Simulation summary

YBC3 (space group Pbam)
functional: GGA-PBE
unit cell volume: 201.4 Å³
number of atoms in the cell: 20

MnFeNi6 (space group Fm-3m)
functional: r²SCAN
unit cell volume: 351.7 Å³
number of atoms in the cell: 32
volume per atom: 10.99 Å³

orthorhombic Ag2GeS4Sr (space group I222, no. 23)
functional: GGA-PBEsol
unit cell volume: 347.8 Å³
number of formula units Z: 2

PaGeO4 (space group I41/amd)
functional: r²SCAN
unit cell volume: 335.3 Å³
number of formula units Z: 4

tetragonal Co4Pd3Pt (space group I4/mmm, no. 139)
functional: PET-OMat-S (machine-learned potential)
unit cell volume: 213.4 Å³
number of formula units Z: 2

CO2 (space group R-3c)
functional: HSE06+D3(BJ)
unit cell volume (hexagonal axes): 1113 Å³
number of atoms in the cell: 72

Ba3CaAu2 (space group C2/m)
functional: r²SCAN
unit cell volume: 1029 Å³
number of atoms in the cell: 24

tetragonal ordered Si0.875Ge0.125 (space group I-42m, no. 121)
functional: PET-OMat-S (machine-learned potential)
unit cell volume (16 atoms): 332.3 Å³

trigonal SSeTe4Zn6 (space group P3m1, no. 156)
functional: PET-MAD-S 1.6 (machine-learned potential)
unit cell volume: 312.2 Å³
number of formula units Z: 1

beta-Ge2Mo
functional: PET-OMAD-S (machine-learned potential)
unit cell volume: 88.81 Å³
number of formula units Z: 2

cubic Au2CoSn (space group F-43m, no. 216)
functional: SevenNet-0 (machine-learned potential)
unit cell volume (Z = 4): 281.5 Å³

monoclinic As3Ge2Mg2P (space group C2, no. 5)
functional: GGA-PBEsol
unit cell volume: 382.3 Å³
number of formula units Z: 2

orthorhombic CaGe (space group Cmcm, no. 63)
functional: r2SCAN+rVV10
unit cell volume: 194.6 Å³
number of atoms in the cell: 8

trigonal PtS2Se2Ti (space group P3m1, no. 156)
functional: rev-vdW-DF2
unit cell volume (6 atoms): 125.4 Å³

NiVO3 (space group P-1)
functional: r2SCAN+rVV10
unit cell volume (10 atoms): 96.00 Å³

SrCaSn2Te2S2 (space group P2/m)
functional: r²SCAN
unit cell volume: 241.9 Å³
number of atoms in the cell: 8

PbTi3O7 (space group P21/m)
functional: r²SCAN
unit cell volume (22 atoms): 268.8 Å³

rhombohedral MgMnO6Zr2 (space group R3, no. 146)
functional: r²SCAN
unit cell volume (hexagonal axes, Z = 3): 355.2 Å³
volume per atom: 11.84 Å³

monoclinic BPt8Si2 (space group C2/m, no. 12)
functional: r²SCAN
unit cell volume (Z = 2): 333.1 Å³
volume per atom: 15.14 Å³

Mn3Cu3Sn2 (space group P4mm)
functional: PET-OMat-S (machine-learned potential)
unit cell volume (8 atoms): 116.7 Å³
volume per atom: 14.59 Å³

monoclinic Al2CIn (space group C2/m, no. 12)
functional: HSE
unit cell volume: 127.4 Å³
number of atoms in the cell: 8
volume per atom: 15.92 Å³

hexagonal Fe3GaTa2 (space group P63/mmc, no. 194)
functional: r²SCAN
unit cell volume: 163.9 Å³
number of formula units Z: 2

orthorhombic CuIrZr4 (space group Cmmm, no. 65)
functional: rev-vdW-DF2
unit cell volume (Z = 2): 229.6 Å³

β-NOTa (space group P21/c, no. 14)
functional: SevenNet-0 (machine-learned potential)
unit cell volume: 131.0 Å³
number of formula units Z: 4
volume per atom: 10.92 Å³

Ra2SrCaBr8 (space group C2/m)
functional: GGA-PBEsol
unit cell volume: 837.7 Å³
number of formula units Z: 2
volume per atom: 34.90 Å³

δ-TiH2 (space group Fm-3m)
functional: GGA-PBE
unit cell volume: 86.51 Å³
number of formula units Z: 4
volume per atom: 7.210 Å³

rock-salt AgF
functional: SCAN
unit cell volume (8 atoms): 117.6 Å³
volume per atom: 14.70 Å³

tetragonal Rh3Sc2Y (space group P4/mmm, no. 123)
functional: LDA
unit cell volume (Z = 1): 100.6 Å³

Cs3K3TeS2Se3 (space group R3)
functional: SevenNet-0 (machine-learned potential)
unit cell volume (hexagonal axes, 36 atoms): 1456 Å³
volume per atom: 40.44 Å³

LaHgGa (space group P63/mmc)
functional: PET-OMAD-S (machine-learned potential)
unit cell volume (6 atoms): 145.1 Å³

tetragonal LiZr (space group P4/nmm, no. 129)
functional: GGA-PBE
unit cell volume: 86.84 Å³
number of atoms in the cell: 4

CaCeCuSe3 (space group Cmcm)
functional: r2SCAN+rVV10
unit cell volume (24 atoms): 585.6 Å³